First-principles data

Formula; Space group; Case; Functional; Result
wurtzite CdSe; No. 186; electrons as charge carriers; PBEsol on HSE06 bands+SOC; "drift mobility at 300 K 1000 cm²/(V s); weighted mobility at 300 K 40 cm²/(V s); diffusion coefficient at 300 K 26 cm²/s; momentum relaxation time at 300 K 71 fs; acoustic branches share of resistance to nearest 5 percent 0.00; conductivity mass at 300 K 0.12 m_e"
zirconium monosilicide (010) covered by yttrium dodecaboride (100); -; -; r²SCAN+rVV10; "work of separation 3.47 J/m²; shortest distance across 2.26 Å; contact potential 0.634 eV"
Cu2B2Se3S; C2; -; r²SCAN; "electron Frohlich coupling 0.154; electron polaron binding 8.0 meV; electron polaron mass 0.45 m_e; hole Frohlich coupling 0.167; hole polaron binding 8.6 meV; hole polaron mass 0.42 m_e"
SrCa₂(PO₄)₂; No. 166; -; r²SCAN; "density 3.88 g/cm³; energy above competing phases 21 meV/atom; cohesive energy 5.85 eV/atom"